Computed values

MgNbFeCo (space group P4/mmm), 2 + 2 superlattice | PBEsol+DMFT | γ: 5.576 mJ/(mol K²)
MgNbO₃ (space group #63) | PBEsol+DMFT | γ: 2.685 mJ/(mol K²)
Ti₄AlGaO₂ (space group #164), 2 + 2 superlattice | PBEsol+DMFT | γ: 15.528 mJ/(mol K²)
Fe₆BSi₂ (space group #189), -1.5% biaxial strain in the (0001) plane | PBEsol+DMFT | γ: 205.11 mJ/(mol K²)
Ti₆Nb₂Pd₃Pt (space group #107) | PBEsol+DMFT | γ: 44.54 mJ/(mol K²)
Co₄CuRhAl₂ (space group #65) | PBEsol+DMFT | γ: 56.576 mJ/(mol K²)
Ag₅NiSn₂ (space group #160), on the lattice of Cu5NiSn2 | PBEsol+DMFT | γ: 4.808 mJ/(mol K²)
Ca2Co4B4ON (space group Cmmm), +2.4% uniaxial strain along [100] | PBEsol+DMFT | γ: 24.86 mJ/(mol K²)
V₄AgAuS₈ (space group #8), at 3 GPa | PBEsol+DMFT | γ: 31.70 mJ/(mol K²)
Co₅CuTi₆ (space group #65) | PBEsol+DMFT | γ: 50.26 mJ/(mol K²)
FeTi₂Si₂ (space group #127) | PBEsol+DMFT | γ: 18.160 mJ/(mol K²)
Sr₄RhAg₃ (space group #166) | PBEsol+DMFT | γ: 9.760 mJ/(mol K²)
CrIr₇ (space group #225), +1.5% biaxial strain in the (111) plane | PBEsol+DMFT | γ: 33.640 mJ/(mol K²)
TiVS3Se (space group Pm) | PBEsol+DMFT | γ: 16.650 mJ/(mol K²)
LaFe2SbAs (space group Cmcm) | PBEsol+DMFT | γ: 26.045 mJ/(mol K²)
Ta₄Mo, film with its surfaces parallel to the (001) planes, about 8 Å thick ({100} on the underlying cubic axes), with Zr for the outermost Ta | PBEsol+DMFT | γ: 16.455 mJ/(mol K²)
ScZrRu₂ (space group #225) | PBEsol+DMFT | γ: 3.796 mJ/(mol K²)
SrCaCo4N4 (space group I422) | PBEsol+DMFT | γ: 5.54 mJ/(mol K²)
TiAu5 (space group Cmmm) | PBEsol+DMFT | γ: 19.566 mJ/(mol K²)
Ti₂Zr₂N₃ (space group #12) | PBEsol+DMFT | γ: 6.622 mJ/(mol K²)
NbS (space group Fm-3m) | PBEsol+DMFT | γ: 5.166 mJ/(mol K²)
Nb₂Co₇ (0 0 1) surface (space group #12), 17.5 Å film | PBEsol+DMFT | γ: 72.585 mJ/(mol K²)
LaScPd₂Ga₂ (space group #164) | PBEsol+DMFT | γ: 11.802 mJ/(mol K²)
Fe₃Al₂ (space group #43) | PBEsol+DMFT | γ: 61.50 mJ/(mol K²)
Hf₂TiCN₂ (space group #44) | PBEsol+DMFT | γ: 4.584 mJ/(mol K²)
A15 V₃Sb (space group #223) | PBEsol+DMFT | γ: 5.676 mJ/(mol K²)
CrFeCoGa (space group #216) | PBEsol+DMFT | γ: 67.96 mJ/(mol K²)
MnFe₆Al₅ (space group #65), -3% biaxial strain in the (001) plane, other dimensions held | PBEsol+DMFT | γ: 126.0 mJ/(mol K²)
Co₂WAl₃ (space group #115) | PBEsol+DMFT | γ: 15.552 mJ/(mol K²)
PtNi₂ (space group #164), on the lattice of CoNi2 | PBEsol+DMFT | γ: 20.052 mJ/(mol K²)
V₂MoSe₆ (space group #187), +2% uniaxial strain along [11-20] | PBEsol+DMFT | γ: 31.311 mJ/(mol K²)
NiB (space group P21/m) | PBEsol+DMFT | γ: 1.420 mJ/(mol K²)